formula	space group	method	result
TlInGeCl6	P312	r²SCAN + SOC	valence spin splitting 0.00 meV; conduction spin splitting 170 meV
Tl3Mg2Cl7	Cmmm	r²SCAN + SOC	valence spin splitting 0.00 meV; valence spin splitting coefficient α 0.00 eV Å; conduction spin splitting 0.00 meV; conduction spin splitting coefficient α 0.00 eV Å
ordered Rb0.5K0.5CaSb	P4mm	r²SCAN + SOC	valence spin splitting 11 meV; conduction spin splitting 0.00 meV
orthorhombic SiAs2	-	r²SCAN + SOC	valence spin splitting 0.00 meV; valence spin splitting coefficient α 0.00 eV Å; conduction spin splitting 0.00 meV; conduction spin splitting coefficient α 0.00 eV Å
RbSiH5	Ima2	r²SCAN + SOC	valence spin splitting 0.00 meV; conduction spin splitting 0.00 meV
K2PtS15	Cc	r²SCAN + SOC	valence spin splitting 14 meV; valence spin splitting coefficient α 0.16 eV Å; conduction spin splitting 6 meV; conduction spin splitting coefficient α 0.09 eV Å
Rb2CaCdAs2	P-4m2	r²SCAN + SOC	valence spin splitting 0.00 meV; conduction spin splitting 0.00 meV
Lu3Y13O24	P1	r²SCAN + SOC	valence spin splitting 17 meV; conduction spin splitting 0.00 meV